We ran r²SCAN on Mo2N (space group Pbcn) and found that its real permittivity ε′ at 633 nm is -1.0 and its imaginary part of the relative permittivity at 633 nm is 28.